Simulation summary

| Formula | Space group | Functional | Result |
|---|---|---|---|
| NiRh6Ir5 | Cmmm | r2SCAN | nearest-neighbour spacing d(Ir–Ir) 2.66 Å; NN Ni–Rh separation 2.66 Å; nearest-neighbour spacing d(Rh–Rh) 2.67 Å; NN Rh–Ir separation 2.68 Å |
| monoclinic Li$_3$GaRh$_2$O$_6$ | C2/m, no. 12 | r2SCAN | NN Ga–O separation 2.01 Å; NN Rh–O separation 2.05 Å; NN Li–O separation 2.14 Å |
| ScCrRh4In2 | P4/mmm | r2SCAN | NN Cr–Rh separation 2.71 Å; NN Rh–In separation 2.71 Å; NN Sc–Rh separation 2.76 Å |
| VFe2Rh | P4/mmm | r2SCAN | nearest-neighbour spacing d(Fe–Fe) 2.62 Å; NN V–Rh separation 2.62 Å |
| monoclinic CsLiCeSe$_3$ | P2$_1$/m, no. 11 | r²SCAN+rVV10 | NN Li–Se separation 2.54 Å; NN Ce–Se separation 2.76 Å; NN Cs–Se separation 3.66 Å |
| tetragonal Ba$_8$Y$_4$CuW$_3$O$_{24}$ | I4/mmm, no. 139 | r2SCAN | NN W–O separation 1.90 Å; NN Cu–O separation 2.03 Å; NN Y–O separation 2.10 Å; NN Ba–O separation 2.76 Å |
| tetragonal Fe$_4$Pd$_5$Pt$_4$ | I4/m, no. 87 | r2SCAN | NN Fe–Pd separation 2.62 Å; NN Fe–Pt separation 2.62 Å |
| triclinic Sr$_4$Bi$_3$F$_{17}$ | P1, no. 1 | r2SCAN | NN Bi–F separation 2.27 Å; NN Sr–F separation 2.45 Å; nearest-neighbour spacing d(F–F) 2.63 Å |
| orthorhombic Ca$_2$PdAu$_3$ | Pmm2, no. 25 | r2SCAN | NN Pd–Au separation 2.64 Å; nearest-neighbour spacing d(Au–Au) 2.70 Å; NN Ca–Au separation 3.16 Å; NN Ca–Pd separation 3.17 Å |
| Ce6ZnSi2S14 | P3 | r2SCAN | NN Si–S separation 2.10 Å; NN Zn–S separation 2.54 Å; NN Ce–S separation 2.82 Å |
| monoclinic KPrPdO$_3$ | C2/m, no. 12 | r2SCAN | NN Pd–O separation 2.00 Å; NN Pr–O separation 2.38 Å; NN K–O separation 2.68 Å |
| BaPtGe2Si | I4mm | r2SCAN | NN Pt–Si separation 2.44 Å; NN Pt–Ge separation 2.56 Å; NN Ba–Ge separation 3.36 Å |
| C10H12ClNO | P-1 | r²SCAN+rVV10 | NN H–N separation 1.02 Å; NN C–H separation 1.08 Å; NN C–O separation 1.23 Å; nearest-neighbour spacing d(C–C) 1.38 Å; NN C–Cl separation 1.78 Å |
| Be2TeSe | P-4m2 | r2SCAN | NN Be–Se separation 2.28 Å; NN Be–Te separation 2.41 Å |
| monoclinic TlTm(SO$_4$)$_2$ | C2/m, no. 12 | r2SCAN | NN S–O separation 1.45 Å; NN Tm–O separation 2.16 Å; NN Tl–O separation 3.03 Å |
| KGdCu2F8 | I422 | r2SCAN | NN Cu–F separation 1.89 Å; NN Gd–F separation 2.32 Å; NN K–F separation 2.62 Å |
| La2Rh3IrSi4 | P-4m2 | r2SCAN | NN Ir–Si separation 2.44 Å; NN Rh–Si separation 2.44 Å; NN La–Rh separation 3.19 Å |
| tetragonal Ti$_2$CrIr$_2$AuAl$_2$ | P$\bar{4}$m2, no. 115 | r2SCAN | NN Ti–Cr separation 2.62 Å; NN Ti–Ir separation 2.62 Å; NN Cr–Al separation 2.64 Å; NN Ir–Al separation 2.64 Å; NN Au–Al separation 2.68 Å |
| Ba2Ag | Pnma | r2SCAN | NN Ba–Ag separation 3.43 Å |
| trigonal CuNiGaF$_6$ | P$\bar{3}$1c, no. 163 | r²SCAN+U | NN Ga–F separation 1.90 Å; NN Ni–F separation 2.01 Å; NN Cu–F separation 2.24 Å |
| orthorhombic YCoAl$_2$ | Cmmm, no. 65 | r2SCAN | NN Co–Al separation 2.37 Å; NN Y–Al separation 3.09 Å |
| hexagonal RaLuSi$_4$N$_7$ | P6$_3$mc, no. 186 | r2SCAN | NN Si–N separation 1.71 Å; NN Lu–N separation 2.30 Å; NN Ra–N separation 3.00 Å |
| Y3RhIn3Sn2 | P-62m | r2SCAN | NN Rh–In separation 2.82 Å; NN In–Sn separation 2.95 Å; NN Y–Rh separation 2.95 Å |
| tetragonal RaB$_2$C$_2$ | I4/mcm, no. 140 | r2SCAN | NN B–C separation 1.56 Å; NN Ra–C separation 3.13 Å |